Compound & Space group & Theory & Result \\
\hline
CuSe & F-43m, No. 216 & r2SCAN meta-GGA & Cu 3d PDOS per atom integrated over occupied states 9.6; normalized first moment of the occupied Cu 3d projected density of states about EF -2.65 eV; Se 4p PDOS per atom integrated over occupied states 4.7; normalized first moment of the occupied Se 4p projected density of states about EF -3.20 eV \\
NiSc3O6 & R-3, No. 148 & r²SCAN+U & theoretical density 4.27 g/cm3; ΔE vs. competing phases 31 meV atom⁻¹ \\
TlBiF4 & P21/m, No. 11 & r2SCAN meta-GGA & Vzz at the Tl nucleus -9.71 ×10²¹ V/m²; electric field gradient asymmetry η at the thallium nucleus 0.07; Vzz at the Bi nucleus 7.92 ×10²¹ V/m²; electric field gradient asymmetry η at the bismuth nucleus 0.78; magnitude of CQ(Bi) 80.8 MHz; highest zero-field quadrupole resonance frequency of the Bi nuclei 12.8 MHz \\
LiTl2PaSe4 & P2/m, No. 10 & r²SCAN+rVV10 & Bader volume averaged over Li sites 4.1 Å³; Bader volume averaged over Tl sites 30.0 Å³; Bader volume averaged over Pa sites 20.2 Å³; Bader volume averaged over Se sites 33.6 Å³ \\